Calculated properties

FeS2O6 (ferrous dithionate) in P-1 / r²SCAN+U / average on-site plus induced spin moment μs per Fe: 4 μB
V(SO4)2 (vanadium disulfate) in C2/m / r²SCAN+U+rVV10 / average on-site plus induced spin moment μs per V: 1 μB
BiMgRuO6 in P-31c / r2SCAN / average on-site plus induced spin moment μs per Ru: 2.6 μB
Na3LiRu2O6 in C2/m / r2SCAN / average on-site plus induced spin moment μs per Ru: 2 μB
AuCrS2 in R3m / r2SCAN / average on-site plus induced spin moment μs per Cr: 3 μB
SrCrO3 (strontium chromite) in P4/mbm / r2SCAN / average on-site plus induced spin moment μs per Cr: 1.84 μB
ScFe2Si2 in I4/mmm / r2SCAN / average on-site plus induced spin moment μs per Fe: 2.44 μB
AgCoPO4 in I-4 / r²SCAN+U / average on-site plus induced spin moment μs per Co: 3 μB
Li8IrO6 in R-3 / r2SCAN / average on-site plus induced spin moment μs per Ir: 1 μB
SrCoO3 in Pna21 / r²SCAN+U / average on-site plus induced spin moment μs per Co: 1 μB
CaCuO2 in P4/mmm / r2SCAN (remark: The state that began with all its spins parallel has lost its moments, and lies 39 meV per spin above this order in r2SCAN, which is far less than parallel spins do in the model. So its spins don't follow the model, and none of these values can be relied on) / average on-site plus induced spin moment μs per Cu: 0.55 μB
K3ZnMn2F9 in P-3m1 / r²SCAN+U / average on-site plus induced spin moment μs per Mn: 5 μB
Cu(HSO4)2 (cupric bisulfate) in P21/c / r²SCAN+U / average on-site plus induced spin moment μs per Cu: 1 μB
GdBi3O4Br4 in P4mm / r²SCAN+rVV10 / average on-site plus induced spin moment μs per Gd: 7 μB
CsGdNiO3 in Cmcm / r²SCAN+U / average on-site plus induced spin moment μs per Gd: 7 μB / average on-site plus induced spin moment μs per Ni: 2 μB
BaAgZnF6 in C2 / r2SCAN / average on-site plus induced spin moment μs per Ag: 1 μB